Calculated properties

Task: estimate the r²SCAN result for NiCuZn in Imm2, no. 44.
Answer: energy above hull 56 meV/atom, cohesive energy 3.45 eV/atom, states at Fermi level 0.38 per eV per atom, unenhanced Sommerfeld coefficient 2.67 mJ/(mol K²) and density 8.97 g/cm³

Task: estimate the r²SCAN result for Ga₂GeS in I4̄2d, no. 122.
Answer: vibrational entropy (50 K) 14.0 J/(mol K), vibrational entropy (100 K) 42.4 J/(mol K), vibrational entropy (200 K) 92.0 J/(mol K), vibrational entropy (298 K) 127.2 J/(mol K), vibrational entropy (600 K) 194.0 J/(mol K) and vibrational entropy (1000 K) 244.4 J/(mol K)

Q: What does r²SCAN give for Ni₂Ru₂Ir in P2₁/m, no. 11?
A: The energy above hull is 93 meV/atom, the cohesive energy is 5.75 eV/atom, the states at Fermi level is 1.20 per eV per atom, the unenhanced Sommerfeld coefficient is 14.20 mJ/(mol K²), the density is 13.58 g/cm³ and the formation energy with spin-orbit coupling is 0.053 eV/atom.

Q: What does r²SCAN give for Ag8Zn3Al2 in C2/m?
A: The energy above hull is 85 meV/atom, the cohesive energy is 2.63 eV/atom, the states at Fermi level is 0.27 per eV per atom, the unenhanced Sommerfeld coefficient is 8.2 mJ/(mol K²) and the density is 8.20 g/cm³.

Q: What does PBEsol+DMFT give for the (0 0 1) face of cobalt monogermanide (CoGe) in Pnma, no. 62 (9.1 Å slab)?
A: The electronic heat capacity coefficient γ is 5.072 mJ/(mol K²).

Task: estimate the r²SCAN result for Ba₂AgZn₃ in Fmmm, no. 69.
Answer: energy above hull 27 meV/atom, cohesive energy 2.12 eV/atom, states at Fermi level 0.62 per eV per atom, unenhanced Sommerfeld coefficient 8.82 mJ/(mol K²) and density 5.59 g/cm³

Task: estimate the PBEsol+DMFT result for Ni2TeSe3S3 in P-31m (2 + 2 superlattice).
Answer: electronic heat capacity coefficient γ 15.291 mJ/(mol K²)

Task: estimate the PBEsol+DMFT result for ZrTiCrC in P6̄m2, no. 187.
Answer: electronic heat capacity coefficient γ 15.696 mJ/(mol K²)